1. tetragonal barium yttrium palladium oxide BaY$_{2}$PdO$_{5}$ in P4/mbm, #127: DFT-r2SCAN mean Bader charge on barium atoms 1.54 e, mean Bader charge on yttrium atoms 2.20 e, mean Bader charge on palladium atoms 0.74 e, mean Bader charge on oxygen atoms -1.33 e
2. orthorhombic cesium silver vanadium sulfide Cs$_{2}$AgVS$_{4}$ in Fddd, #70: r2SCAN+rVV10 shifted to the HSE06 gap n(0) 2.19, clamped-ion dielectric permittivity ε(∞) 4.80, n(589 nm) 2.40, static electronic birefringence 0.142, Δn at 589 nm 0.175, absorption threshold for vertical transitions at α = 1 μm⁻¹ 2.61 eV
3. monoclinic zinc beryllium telluride ZnBeTe$_{2}$ in Cm, #8: r2SCAN+rVV10 root-mean-square displacement of Zn along one axis at 0 K 0.048 Å, root-mean-square displacement of Be along one axis at 0 K 0.072 Å, root-mean-square displacement of Te along one axis at 0 K 0.038 Å
4. CuInTe$_{2}$(110) on ZnTe(110): r2SCAN+rVV10 (remark: this method missed its lab check) barrier height for electrons going from the substrate to the film -0.76 eV
5. RbLiTiCl6 in P312: r2SCAN+rVV10 shifted to the HSE06 gap n(0) 1.80, clamped-ion dielectric permittivity ε(∞) 3.25, n(589 nm) 1.87, static electronic birefringence 0.014, Δn at 589 nm 0.023, Abbe value 14
6. cubic manganese iron nickel silicide MnFeNiSi in F-43m, #216: DFT-r2SCAN number of electrons in occupied 3d states per Mn atom 5.8, occupied Mn 3d band center relative to the Fermi level -2.62 eV, number of electrons in occupied 3d states per Fe atom 7.1, occupied Fe 3d band center relative to the Fermi level -1.83 eV, number of electrons in occupied 3d states per Ni atom 8.8, occupied Ni 3d band center relative to the Fermi level -2.90 eV
7. tetragonal lithium orthoniobate in I-42m, #121: GAM wavenumber of the lowest-lying optical phonon at the Brillouin zone centre (negative if imaginary) 247.6 cm-1, average high-frequency dielectric constant 3.042, directionally averaged long-wavelength refractive index 1.744, double refraction (n$_{e}$ − n$_{o}$) -0.009
8. monoclinic lead titanate in P2$_{1}$/m, #11: DFT-r2SCAN wavenumber of the lowest-lying optical phonon at the Brillouin zone centre (negative if imaginary) 44.80 cm-1
9. tetragonal intermetallic Ta$_{4}$Mo$_{5}$ in I4/mmm, #139: DFT-r2SCAN average volume of tantalum atoms by Bader partitioning 16.3 Å^3, average volume of molybdenum atoms by Bader partitioning 16.8 Å^3
10. BaCuSi2O6 in I4/mmm: DFT-r2SCAN calculated density 4.22 g/cm³, decomposition energy (negative if stable) 7 meV per atom, energy of cohesion 5.92 eV/atom
11. monoclinic iron orthotitanate in C2/c, #15: r2SCAN+U effective mass of holes at 14° to the c-axis 2.5 m0, hole effective mass along the b axis 6.5 m0, m$_{h}$ at 14° to the (100) plane normal 19 m0
12. orthorhombic terbium nickel germanide TbNiGe$_{2}$ in Cmcm, #63: DFT-r2SCAN relative increase in electrical resistivity with temperature at room temperature 0.36 % per K, resistivity ρ at T = 77 K 4.5 μΩ-cm, 300 K resistivity of a 8 nm line along the most conductive of the three axes 36 μΩ-cm, current-weighted carrier mean free path ℓ (300 K) 6.2 nm, Drude scattering time τ at room temperature 9.0 fs, electronic thermal conductivity from the Wiedemann–Franz law at room temperature 29 W m⁻¹ K⁻¹
13. orthorhombic radium yttrium silver telluride RaYAgTe$_{3}$ in Cmcm, #63: r2SCAN+rVV10 barycentre of the filled part of the Te 5p band referenced to the valence band edge E$_{v}$ -2.23 eV
14. SrAu2Zn5 in Immm: DFT-r2SCAN reflectivity (450 nm) 75 %, reflectivity (550 nm) 74 %, reflectivity (633 nm) 75 %, reflectivity (650 nm) 74 %
15. tetragonal Fe$_{2}$Co$_{2}$NiIrGa$_{2}$ in P-4m2, #115: DFT-r2SCAN computed bandgap 0.00 eV
16. rhombohedral In$_{6}$TeS$_{12}$ in R-3, #148: PET-OMat-S (machine-learned potential) (remark: doubtful: it relaxed to a cell whose proportions differ from the given one's by over 8%) wavenumber of the lowest-lying optical phonon at the Brillouin zone centre (negative if imaginary) 46.12 cm-1
17. orthorhombic hafnium nickel silicide HfNiSi in Pnma, #62: DFT-r2SCAN E$_{f}$ -0.91 eV/atom
18. hexagonal intermetallic ScMn$_{6}$Sn$_{6}$ in P6/mmm, #191: DFT-r2SCAN fractional change in magnetic moment per fractional change in volume 0.99, modulus of hydrostatic compression 64.1 GPa
19. monoclinic rubidium lithium neptunium selenide RbLiNpSe$_{3}$ in P2$_{1}$/m, #11: r2SCAN+rVV10 E$_{hull}$ 28 meV per atom, energy of cohesion 4.16 eV/atom, calculated density 5.32 g/cm³, formation energy with SOC -1.572 eV/atom
20. monoclinic cesium potassium technetium bromide CsK$_{2}$TcBr$_{8}$ in P2/m, #10: r2SCAN+rVV10 E$_{hull}$ 44 meV per atom, energy of cohesion 3.04 eV/atom, calculated density 4.13 g/cm³
21. Ba₂NbWN₅ in #36: DFT-r2SCAN (remark: without LO-TO splitting) top zone-centre optical mode 947 cm-1
22. RhPt2Au in R-3m: DFT-r2SCAN real part of the dielectric function at 633 nm -19, imaginary relative permittivity (2nk) at 633 nm 24
23. monoclinic AlNbO4 in C2/m, Mg on Al's site, in the growth that favours it most: r2SCAN with HSE06 band edges charge-state +1 formation energy (E$_{F}$ at the VB maximum) 1.93 eV, charge-state 0 formation energy (E$_{F}$ at the VB maximum) 2.59 eV, charge-state -1 formation energy (E$_{F}$ at the VB maximum) 3.62 eV
24. monoclinic sodium yttrium bismuth selenide Na$_{3}$YBi$_{2}$Se$_{6}$ in C2/m, #12: r2SCAN shifted to the HSE06 gap with spin–orbit coupling computed offset of the absorption onset above the band gap 0.28 eV, absorption threshold for vertical transitions at α = 10 μm⁻¹ 2.16 eV, α$_{direct}$ at λ = 589 nm 4.1 per μm, photovoltaic efficiency limit of a 0.5 μm film from direct optical transitions 18.3 %